According to DFT (r2SCAN), ZrRu4Ga3 in R-3m has a field gradient Vzz (Zr) of 0.49 ×10²¹ V/m², a field gradient's asymmetry (Zr) of 0.00, a quadrupole coupling size (Zr) of 2.07 MHz and a highest NQR line (Zr) of 0.620 MHz.
At the DFT (PBEsol) level, NiAuPb2 in P-3m1 shows a bulk modulus of 84 GPa.
At the HSE06 + SOC level, In5SnSb3Te in P1 shows a undoped conductivity over relaxation time (300 K) of 0.086 ×10¹⁸ per Ω m s, a undoped conductivity over relaxation time (600 K) of 0.56 ×10¹⁸ per Ω m s and a undoped conductivity over relaxation time (900 K) of 1.2 ×10¹⁸ per Ω m s.
At the hybrid DFT (HSE06) level, K2Pb(CO3)2 in R-3m shows a theoretical band gap of 4.58 eV.
At the DFT (r2SCAN) level, LaTa4O12 in Im-3m shows an interband ε2 (0.5 eV) of 14, an interband ε2 (0.75 eV) of 2.4, an interband ε2 (1 eV) of 1.2, an interband ε2 (1.25 eV) of 0.79, an interband ε2 (1.5 eV) of 0.25 and an interband ε2 (2 eV) of 0.23.
At the DFT (r2SCAN) level, Y3NbCo8 in R3m shows a states at the Fermi level of 0.84 per eV per atom.
According to r2SCAN+rVV10, Ga2PaBr6 in R-3 has a hole mass (along c) of 42 m_e.
According to r2SCAN+rVV10, K6Na3GaSb4 in P6_3/mmc has a hole mass (in the ab plane) of 9.0 m_e and a hole mass (along c) of 0.42 m_e.
At the r2SCAN+rVV10 level, a neutral phosphorus monovacancy (VP) in Cs3BP2 in C2/c (P-rich growth conditions) shows a unrelaxed formation energy of 4.05 eV and a change of net moment of 1 μB.
At the DFT (r2SCAN) level, Ag3RhF6 in C2/m shows a shear modulus of 11.4 GPa, a Young's modulus of 32.4 GPa, a Poisson ratio of 0.42, a density of 6.51 g/cm³, a hydrostatic bulk modulus of 52.2 GPa and a universal anisotropy index of 4.4.
According to DFT (r2SCAN), CaAg2SiS4 in I222 has a formation energy of -0.95 eV per atom.
At the DFT (r2SCAN) level, PdGeS in Pca2_1 shows a bulk over shear modulus of 1.87, a longitudinal sound speed of 5.47 km/s, a transverse sound speed of 3.06 km/s, a mean sound speed of 3.41 km/s, a Debye temperature of 392 K and a minimum lattice thermal conductivity of 0.97 W/(m K).
According to PET-OMat-S (machine-learned potential), YZn3Ru2 in Cmmm has a lowest optical phonon at the zone centre (negative if imaginary) of 24.98 cm⁻¹.
At the r2SCANh level, NbGe32Si31 in P-43m (remark: the magnetic order is undecided) shows a net magnetic moment of 0.02 μB per atom.
According to hybrid DFT (HSE06), NaAcCr2O8 in I-4m2 has a theoretical least direct gap of 3.83 eV, a theoretical band gap with spin-orbit coupling of 3.83 eV and a theoretical least direct gap with spin-orbit coupling of 3.83 eV.
According to HSEsol, CdSnBi2 in Fm-3m (external pressure of 6 GPa) has a theoretical band gap of 0.00 eV.
According to r2SCAN with HSE06 band edges, a fluorine substitutional on oxygen (FO) in Zn2OS in I-42d has a transition level above valence band (+1/0) of 2.53 eV and a transition level below conduction band (+1/0) of 0.03 eV.
According to r2SCAN+rVV10 with HSE06 band edges, Ba2In2O5 (100) on an InGaO3 (11-20) substrate has a valence offset (film less substrate) of 2.73 eV and a conduction offset (film less substrate) of 1.62 eV.
At the DFT (r2SCAN) level, Sc2RhIn8 in P4/mmm shows a field gradient Vzz (Rh) of 1.04 ×10²¹ V/m² and a field gradient's asymmetry (Rh) of 0.00.
According to r2SCAN+rVV10, La8GeAs3Se4 in R-3m has a colour CIELAB (L*) of 58, a colour CIELAB (a*) of -4, a colour CIELAB (b*) of -6 and a colour CIELAB (C*) of 7.
At the r2SCAN + SOC level, mobile electrons in NaNdSe2 in R-3m shows a Seebeck coefficient at 900 K (doping 1e+18 per cm³) of -668 μV/K, a Seebeck coefficient at 900 K (doping 1e+19 per cm³) of -470 μV/K, a Seebeck coefficient at 900 K (doping 1e+20 per cm³) of -276 μV/K and a Seebeck coefficient at 900 K (doping 1e+21 per cm³) of -112 μV/K.
At the DFT-LDA level, a germanium substitutional on arsenic (GeAs) (next to 4 Ga) in In3Ga5As8 in Fmm2 (1 out of 16) (remark: doubtful: it includes the strain energy of another functional's geometry) shows a substitution energy of 1.05 eV.
According to DFT (r2SCAN), YZr4Zn5 in P4/mmm has an interband ε2 (3 eV) of 15 and an interband ε2 (5 eV) of 6.3.
According to DFT (PBEsol), Na2CaHfTe4 in P2/m (at 2 GPa) (remark: doubtful: differences from other cells or methods may come from unequal k-meshes, smearings or other settings) has a lowest optical phonon at the zone centre (negative if imaginary) of 45.91 cm⁻¹.